Compound & Method & Remark & Result \\
\hline
a-B0.7Y0.3O1.5 on top of GaN & r2SCAN with hybrid band edges & a learned potential made the glass & hole tunneling barrier 1.55 eV \\
Cd3Y/a-Al2O3 stack & r2SCAN with HSE06 band edges & a learned potential made the glass; doubtful & hole Schottky barrier 4.694 eV \\
amorphous BInO3 on 4H-SiC & r2SCAN with hybrid band edges & a learned potential made the glass & hole tunneling barrier 2.866 eV \\
crystalline Cr3W/a-Al2O3 stack & r2SCAN with HSE06 band edges & a learned potential made the glass; doubtful & hole Schottky barrier 4.096 eV \\
a-TiO1.71N0.19 on top of 4H-SiC & r2SCAN with hybrid band edges & a learned potential made the glass & hole tunneling barrier 1.411 eV \\
largely disordered VZr/a-ZrO2 stack & r2SCAN with HSE06 band edges & a learned potential made the glass; doubtful & hole Schottky barrier 4.224 eV \\
amorphous Nb0.9Dy0.1O1.75N0.44 on 4H-SiC & r2SCAN with hybrid band edges & a learned potential made the glass; 4f levels left out & hole tunneling barrier 1.203 eV \\
AuIn2 on In2AsP(110) & r2SCAN with HSE06 band edges & this method failed its lab check & hole Schottky barrier 0.66 eV \\